First-principles data

Formula, Symmetry, Theory, Result
1T-niobium disulphide, P-3m1, r²SCAN+rVV10, energy barrier for interlayer sliding 2.88 meV/Å²; interlayer sliding barrier (at the harder gap if there are two) 2.88 meV/Å²
Cu5 Pt1, C2/m, r2SCAN, mean imaginary dielectric constant ε₂ due to interband transitions at wavelengths of 800 to 2500 nm 29